Simulation summary

| crystal | functional | remark | result |
|---|---|---|---|
| P4/nmm Ta₂Se(001)/Im3̄m Ta(100) interface | r2SCAN+rVV10 | - | work of separation W_sep 2.26 J/m²; d_min (film–substrate) 2.59 Å; work function difference (Ta₂Se minus Ta) -0.31 eV |
| P4̄m2 HgCdTe₂(100) [zincblende (110)]/Pm3̄m SrTiO₃(110) interface | r2SCAN+rVV10 | - | work of separation W_sep 0.39 J/m²; d_min (film–substrate) 2.22 Å; potential step due to the interface dipole 0.40 eV |
| Pm-3m SrTiO3(110) on P21/c Ca3WO6(010) | r2SCAN+rVV10 | - | work of separation W_sep 2.56 J/m²; d_min (film–substrate) 1.85 Å; potential step due to the interface dipole 0.272 eV |
| R-3m CuGaO2(11-20) on P63mc BeO(10-10) | r2SCAN+rVV10 | - | work of separation W_sep 0.822 J/m²; d_min (film–substrate) 1.69 Å; potential step due to the interface dipole 0.179 eV |
| Fm3̄m MgO(100)/Pbam PbZrO₃(001) interface | r2SCAN+rVV10 | - | work of separation W_sep 1.97 J/m²; d_min (film–substrate) 2.09 Å; potential step due to the interface dipole -0.000901 eV |
| R3c BiFeO₃(112̄0)/Fm3̄m CeO₂(110) interface | r2SCAN+rVV10 | - | work of separation W_sep 1.70 J/m²; d_min (film–substrate) 2.19 Å; potential step due to the interface dipole 0.07 eV |
| Pm-3m Pd3Sn(111) on P63/mmc Ru(0001) | r2SCAN+rVV10 | - | work of separation W_sep 4.00 J/m²; d_min (film–substrate) 2.78 Å; work function difference (Pd₃Sn minus Ru) -0.241 eV |
| Zn(0001) in contact with polar orthorhombic hafnia-type ZrO₂(100) | r2SCAN+rVV10 | this method failed a lab check: a work of adhesion's change between two substrates | work of separation W_sep 0.51 J/m²; W_ad (capped at 2γ_metal) 0.51 J/m²; Young–Dupré contact angle 96 degrees |
| F4̄3m AlSb(110)/Fm3̄m CaO(100) interface | r2SCAN+rVV10 | - | work of separation W_sep 0.628 J/m²; d_min (film–substrate) 1.83 Å; potential step due to the interface dipole 3.17 eV |
| Cu₃Au(111) in contact with anatase-type TiO₂(101) | r2SCAN+rVV10 | this method failed a lab check: a work of adhesion's change between two substrates | work of separation W_sep 0.68 J/m²; W_ad (capped at 2γ_metal) 0.68 J/m²; Young–Dupré contact angle 126 degrees |
| R3̄m RbTbS₂(101̄4)/C2/c Nb₂O₅(100) interface | r2SCAN+rVV10 | - | work of separation W_sep 0.70 J/m²; d_min (film–substrate) 2.36 Å; potential step due to the interface dipole -0.98 eV |
| Au(111) on Pt-ended PtCoO2(0001) (delafossite structure) | r2SCAN+rVV10 | - | work of separation W_sep 3.76 J/m²; Young–Dupré contact angle 0 degrees; interfacial spacing d 2.44 Å |
| Fm3̄m Co(111)/P3̄c1 Mg₄Nb₂O₉(0001) interface | r2SCAN+rVV10 | this method failed a lab check: work of separation | work of separation W_sep 0.80 J/m² |
| R3̄m Bi(0001)/Pm3̄m KZnF₃(110) interface | r2SCAN+rVV10 | this method failed a lab check: work of separation | work of separation W_sep 0.268 J/m² |
| Cmc21 Rb2S3(100) on Fm-3m MgS(100) | r2SCAN+rVV10 | - | work of separation W_sep 0.305 J/m²; d_min (film–substrate) 2.49 Å; potential step due to the interface dipole -0.225 eV |
| P4mm BaTiO₃(110)/P2₁/c PrCuS₂(110) interface | r2SCAN+rVV10 | - | work of separation W_sep 1.02 J/m²; d_min (film–substrate) 2.07 Å; potential step due to the interface dipole -0.90 eV |